First-principles data

| compound | space group | functional | WF [eV] |
|---|---|---|---|
| cubic RhZn(210) slab | Pm$\bar{3}$m, cubic | DFT (r2SCAN) | 4.5 |